First-principles data

We ran DFT (r2SCAN) on a neutral Ta-on-Ni antisite in TaCo2Ni in P4/mmm (32-atom cell) and found that its mean outward displacement of first-shell atoms from the defect site is 0.070 Å and its largest displacement of a host atom is 0.108 Å.

When a neutral Ti vacancy in Na2TiTeO6 in R3 (40-atom cell) is calculated with DFT (r2SCAN), the mean outward displacement of first-shell atoms from the defect site is 0.184 Å and the largest displacement of a host atom is 0.241 Å.

When neutral antisite Al on the C sublattice (Al(C)) (next to 6 Nb) in Al₂Nb₅TiC₄ in #164 (48-atom cell) is calculated with DFT (r2SCAN), the mean outward displacement of first-shell atoms from the defect site is 0.177 Å and the largest displacement of a host atom is 0.225 Å.

When a neutral Ni vacancy (site 2 of 2) in Ni2PbPtO6 in R3 (40-atom cell) is calculated with DFT (PBEsol), the mean outward displacement of first-shell atoms from the defect site is 0.146 Å and the largest displacement of a host atom is 0.229 Å.

When neutral antisite Br on the Cl sublattice (Br(Cl)) in Tl₂SeCl₂Br₄ in #87 (36-atom cell) is calculated with DFT (PBEsol), the mean outward displacement of first-shell atoms from the defect site is 0.054 Å and the largest displacement of a host atom is 0.054 Å.

When a neutral vacancy on the W sublattice (V(W)) in WNbGeSi₃ in #99 (24-atom cell) is calculated with DFT (r2SCAN), the mean outward displacement of first-shell atoms from the defect site is -0.027 Å and the largest displacement of a host atom is 0.048 Å.

We ran DFT (r2SCAN) on a neutral V vacancy in VCr3 in Cmcm (32-atom cell) and found that its mean outward displacement of first-shell atoms from the defect site is -0.047 Å and its largest displacement of a host atom is 0.056 Å.